Na2UTe3 in No. 12 was studied in r²SCAN+rVV10, where its g(E_F) equals 0.19 per eV per atom.
Within DFT (r2SCAN), Ca3Mg4Pt4 in No. 71 is found to have a Pt 5d PDOS per atom integrated over occupied states of 9.5 and an occupied Pt 5d band center relative to the Fermi level of -3.09 eV.